- 1L-MoTeS/1L-SbI3: HSE06 with r2SCAN's spin-orbit shift computed band gap of SbI3 2.416 eV, computed band gap of MoTeS 1.490 eV
- 1L-PtTe2/1L-GaGeTe: HSE06 with r2SCAN's spin-orbit shift computed band gap of GaGeTe 1.58 eV, computed band gap of PtTe2 0.646 eV
- PtSeS on ZrS2: HSE06 with r2SCAN's spin-orbit shift computed band gap of ZrS2 1.98 eV, computed band gap of PtSeS 2.11 eV
- 1L-MoSe2/1L-ZrSeS: HSE06 with r2SCAN's spin-orbit shift computed band gap of ZrSeS 1.38 eV, computed band gap of MoSe2 1.79 eV
- 1L-WSe2/1L-PtSe2: HSE06 with r2SCAN's spin-orbit shift computed band gap of PtSe2 1.74 eV, computed band gap of WSe2 1.72 eV
- 1L-CH/1L-WSi2N4: HSE06 with r2SCAN's spin-orbit shift computed band gap of WSi2N4 2.73 eV, computed band gap of CH 4.32 eV
- 1L-GeBi2Te4/1L-phosphorene: HSE06 with r2SCAN's spin-orbit shift computed band gap of phosphorene 1.55 eV
- 1L-Mo0.75W0.25Te2/1L-PtSSe: HSE06 with r2SCAN's spin-orbit shift computed band gap of PtSSe 2.11 eV, computed band gap of Mo0.75W0.25Te2 1.33 eV